Simulation summary

crystal  space group  theory  result
La2PdPtAu2Al4  Amm2  hybrid DFT (HSE06)  volume of the conventional unit cell 408.8 Å³; number of atoms in the cell 20
cubic Co3MnN  Pm-3m, no. 221  DFT (r2SCAN)  unit cell volume 52.55 Å³; number of atoms in the cell 5; volume per atom 10.51 Å³